BaAg2GeTe3Se in P1 / r2SCAN+rVV10 / elastic modulus c45 2.2 GPa / elastic modulus c46 3.6 GPa / elastic modulus c56 -3.4 GPa
Tc₂P₃ in C2/m, monoclinic / r²SCAN / elastic modulus c11 394 GPa / elastic modulus c12 121 GPa / elastic modulus c13 106 GPa / elastic modulus c22 319 GPa / elastic modulus c23 85.7 GPa / elastic modulus c33 442 GPa
BaInTaO5 in C2/c / r²SCAN (remark: elastically unstable) / elastic modulus c46 28.4 GPa
InCu₃ in P6₃/mmc, hexagonal / r²SCAN / elastic modulus c11 156 GPa / elastic modulus c12 109 GPa / elastic modulus c13 93.2 GPa / elastic modulus c33 223 GPa / elastic modulus c44 48.1 GPa
PtRb₄Si₂O₇ in P1̄, triclinic / r²SCAN / elastic modulus c24 13.5 GPa / elastic modulus c25 7.3 GPa / elastic modulus c26 5.6 GPa / elastic modulus c34 13.4 GPa / elastic modulus c35 3.4 GPa / elastic modulus c36 2.8 GPa
La₆PSe₅ in C2/m, monoclinic / r2SCAN+rVV10 / elastic modulus c46 28.0 GPa
WBa₃O₆ in P1̄, triclinic / r²SCAN / elastic modulus c44 12.7 GPa / elastic modulus c55 39.5 GPa / elastic modulus c66 42.4 GPa / elastic modulus c14 -5.6 GPa / elastic modulus c15 -10.1 GPa / elastic modulus c16 5.0 GPa
Ta₂OTe₄Br₁₀ in P1̄, triclinic / r2SCAN+rVV10 / elastic modulus c44 13.2 GPa / elastic modulus c55 6.1 GPa / elastic modulus c66 8.7 GPa / elastic modulus c14 -4.9 GPa / elastic modulus c15 4.5 GPa / elastic modulus c16 -6.5 GPa
GaTeF in Pm / r2SCAN+rVV10 / elastic modulus c11 32.3 GPa / elastic modulus c12 24.2 GPa / elastic modulus c13 15.0 GPa / elastic modulus c22 87.9 GPa / elastic modulus c23 10.2 GPa / elastic modulus c33 82.6 GPa
Ga₂Co₃Ta in P3̄m1, trigonal / r²SCAN / elastic modulus c11 349 GPa / elastic modulus c12 156 GPa / elastic modulus c13 117 GPa / elastic modulus c33 359 GPa / elastic modulus c44 90.2 GPa / elastic modulus c14 -26.3 GPa
Ti₃MgLa₂Ca₂O₁₂ in P1, triclinic / r²SCAN / elastic modulus c44 108 GPa / elastic modulus c55 103 GPa / elastic modulus c66 78.6 GPa / elastic modulus c14 -3.3 GPa / elastic modulus c15 0.0 GPa / elastic modulus c16 -7.8 GPa
La6GeAs5 in C2/m / r2SCAN+rVV10 / elastic modulus c11 113 GPa / elastic modulus c12 41.1 GPa / elastic modulus c13 53.1 GPa / elastic modulus c22 113 GPa / elastic modulus c23 53.0 GPa / elastic modulus c33 100 GPa